Compound & Space group & Theory & Result \\
\hline
Sr2Rh4GaSn3 intermetallic & P-4m2 & DFT (r2SCAN) & DOS(EF) (with SOC) 0.49 per eV per atom \\
V3PdAu intermetallic & I4mm & DFT (r2SCAN) & DOS(EF) (with SOC) 0.75 per eV per atom \\
La3Te2S & P-3m1 & r2SCAN+rVV10 & DOS(EF) (with SOC) 0.66 per eV per atom \\
Ba2Pd4SnAs3 (barium palladium tin arsenide) & P-4m2 & DFT (r2SCAN) & DOS(EF) (with SOC) 0.54 per eV per atom \\
W2CrMn5B2 (tungsten chromium manganese boride) & P4/mbm & DFT (r2SCAN) & DOS(EF) (with SOC) 0.57 per eV per atom; atomization energy per atom with SOC 4.80 eV atom⁻¹ \\
TaNb12Pt3 & Pmmm & DFT (r2SCAN) & DOS(EF) (with SOC) 0.93 per eV per atom; atomization energy per atom with SOC 6.57 eV atom⁻¹ \\
ScIr5 intermetallic & Cmmm & DFT (r2SCAN) & DOS(EF) (with SOC) 0.77 per eV per atom; atomization energy per atom with SOC 6.42 eV atom⁻¹ \\
Pd6Pt2Al intermetallic & P42/mnm & DFT (r2SCAN) & DOS(EF) (with SOC) 1.14 per eV per atom \\
Tl3AcOs2O9 (thallium actinium osmium oxide) & P-3m1 & DFT (r2SCAN) & DOS(EF) (with SOC) 0.39 per eV per atom \\
Sc3NiIr2 intermetallic & P4/mmm & DFT (r2SCAN) & DOS(EF) (with SOC) 0.46 per eV per atom; atomization energy per atom with SOC 5.79 eV atom⁻¹ \\
Ba3Pt2Zn2 & Immm & DFT (r2SCAN) & DOS(EF) (with SOC) 0.55 per eV per atom \\
Y2ThUAs4 & P2/m & r2SCAN+rVV10 & DOS(EF) (with SOC) 0.31 per eV per atom \\
Co5Ir3 intermetallic & Cmmm & DFT (r2SCAN) & DOS(EF) (with SOC) 0.87 per eV per atom; atomization energy per atom with SOC 5.23 eV atom⁻¹ \\
Ni5Pt2Sb & Fmmm & DFT (r2SCAN) & DOS(EF) (with SOC) 1.18 per eV per atom \\
FePt6Cu5 intermetallic & Immm & DFT (r2SCAN) & DOS(EF) (with SOC) 0.48 per eV per atom; atomization energy per atom with SOC 4.79 eV atom⁻¹ \\
Ti10Sn3Sb3 (titanium tin antimonide) & P-62m & DFT (r2SCAN) & DOS(EF) (with SOC) 0.53 per eV per atom \\